rhombohedral KHSe (R3m, no. 160) by optPBE-vdW -> unit-cell volume (hexagonal axes, 9 atoms) 235.6 Å³
Pb2Si3C5 (P3m1) by optB88-vdW -> unit-cell volume 135.4 Å³, number of atoms in the cell 10, volume per atom 13.54 Å³